Calculated properties

| formula | symmetry | functional | remark | result |
|---|---|---|---|---|
| SrTeO4 | Pbcn | r²SCAN+D3(BJ)-ATM | - | unit cell volume (24 atoms) 366.9 Å³ |
| In2AlPAs2 | Cm | DFT (PBEsol) | - | unit cell volume (Z = 2) 304.7 Å³; volume per atom 25.39 Å³ |
| LaLuIr4B4N2 | Cmmm | HISS | - | cell volume 293.2 Å³; number of atoms in the cell 24 |
| Ti6C3N2 | C2/m | PET-OMat-S (machine-learned potential) | - | cell volume V 239.5 Å³; number of formula units Z 2; volume per atom 10.89 Å³ |
| SnGe | P63mc | DFT (PBE) | - | unit cell volume 119.2 Å³; number of formula units Z 2 |
| YMgCo4 | F-43m | DFT (r2SCAN) | - | volume of the conventional unit cell (24 atoms) 345.8 Å³; volume per atom 14.41 Å³ |
| MoPt2 | I4/mmm | GAM | - | conventional cell volume (Z = 2) 94.36 Å³ |
| Cs3GeI3Br2 | Amm2 | r²SCAN+rVV10 | - | volume of the conventional unit cell 822.4 Å³; number of formula units Z 2 |
| NbRuP | Pnma | PET-OMat-S (machine-learned potential) | - | cell volume V 172.2 Å³; number of atoms in the cell 12 |
| KMnAs | P4/nmm | rev-vdW-DF2 | not the ground state | volume of the conventional unit cell 156.3 Å³; number of atoms in the cell 6 |
| Ca2In5Si | P4/mmm | DFT (r2SCAN) | - | conventional cell volume (Z = 1) 195.7 Å³; volume per atom 24.46 Å³ |
| NdGdZn2As2O2 | P4mm | DFT (r2SCAN) | - | cell volume 144.0 Å³; number of atoms in the cell 8 |
| PtCu4 | I4/m | MEAM (force field) | - | unit-cell volume (10 atoms) 125.0 Å³; volume per atom 12.50 Å³ |
| CuTaSe2 | P63mc | DFT (r2SCAN) | - | conventional cell volume 149.3 Å³; number of formula units Z 2 |
| Pd4Ag4AlGa | Cmmm | r²SCAN-L | - | unit cell volume 317.6 Å³; number of formula units Z 2 |
| MoVC2 | P-3m1 | DFT (r2SCAN) | - | unit cell volume (4 atoms) 39.61 Å³ |